LaMo2Ga2C (lanthanum molybdenum gallium carbide) in P4/mmm, constrained to the LaMo2Si2C lattice by HSE06 → lowest optical phonon at the zone centre (negative if imaginary) 139.1 cm⁻¹
Mg-Pd-Sn compound Mg2PdSn in P4/mmm by r2SCAN → interband ε2 (3 eV) 9.0, interband ε2 (5 eV) 4.2
Mg-Cu-Zn compound MgCu3Zn3 in P63/m by r2SCAN → permittivity at 633 nm (ε1) -14, permittivity at 633 nm (ε2) 7.0
ordered CdSnSb0.5P1.5 in C2 by r2SCAN + SOC → valence split off energy 0.25 eV, valence spin splitting 13 meV, valence spin splitting coefficient α 0.94 eV Å, conduction spin splitting 8 meV, conduction spin splitting coefficient α 0.79 eV Å
Ba-Co-In compound BaCoIn3 in Pm-3m by r2SCAN → shear modulus 34.6 GPa, Young's modulus 85.6 GPa, Poisson ratio 0.24, density 6.95 g/cm³, hydrostatic bulk modulus 54.3 GPa, universal anisotropy index 1.1
Zn2SnO4 (zinc orthostannate) in Cmmm, positive charge carriers (holes) by HSE06 + SOC → Seebeck coefficient at 900 K (doping 1e+18 per cm³) 837 μV/K, Seebeck coefficient at 900 K (doping 1e+19 per cm³) 638 μV/K, Seebeck coefficient at 900 K (doping 1e+20 per cm³) 440 μV/K, Seebeck coefficient at 900 K (doping 1e+21 per cm³) 240 μV/K
VMnRu4Si2 (vanadium manganese ruthenium silicide) in R-3m by r2SCAN → resistivity times mean free path along worst axis 25.7 ×10⁻¹⁶ Ω m², spin polarisation of current 80 %
hexagonal Mn3Ge in P63/mmc, (10-10) surface by r2SCAN → surface energy 1.26 J/m2